First-principles data

At the r2SCAN+rVV10 level, K3Ce2ErS6 (C2/m) shows a Ce site magnetic moment without the 4f moments on Er of 0.99 μ_B.